Within r2SCAN+D3(BJ), monoclinic NbZrN$_{2}$ (space group C2/m) is found to have a cell volume (Z = 2) of 90.04 Å³.